[r²SCAN] rhodium silicide (RhSi) (Pnma): unit cell volume = 109.3 Å³, number of atoms in the cell = 8
[PET-OMAD-S+D3(BJ) (machine-learned potential)] β-NaFeO2-type InLiSe₂: unit cell volume = 394.8 Å³, number of formula units Z = 4, volume per atom = 24.67 Å³
[HSE06+D3] Ga₂As₂HBr (P3m1): unit cell volume = 130.3 Å³, number of atoms in the cell = 6
[GGA-PBEsol] K2SrCd2S4 (C2/m): unit cell volume = 480.8 Å³, number of formula units Z = 2, volume per atom = 26.71 Å³
[SevenNet-0 (machine-learned potential)] Cs₄AsI (C2/m): unit cell volume (12 atoms) = 812.5 Å³
[GGA-PBEsol] calcium scandium sulfide (CaScS₂) (R-3m): unit cell volume (hexagonal axes, 12 atoms) = 230.9 Å³
[PET-MAD-S 1.6+D3(BJ) (machine-learned potential)] cadmium bromide (CdBr₂) (Fm-3m): unit cell volume (Z = 4) = 326.3 Å³
[mBEEF] PbSeS (P4/mbm): unit cell volume = 310.5 Å³, number of formula units Z = 4, volume per atom = 25.87 Å³
[LDA] ThCd2 (P6/mmm): unit cell volume = 70.80 Å³, number of atoms in the cell = 3, volume per atom = 23.60 Å³
[vdW-DF3-opt2] Hf-Zr compound HfZr₂ (P6/mmm): unit cell volume = 66.12 Å³, number of formula units Z = 1
[GFN1-xTB (tight binding)] In₆P₂As₃Sb (Pmm2): unit cell volume (12 atoms) = 340.8 Å³
[WC] indium aluminum zinc oxide (InAlZnO₄) (Cm): unit cell volume (Z = 2) = 158.8 Å³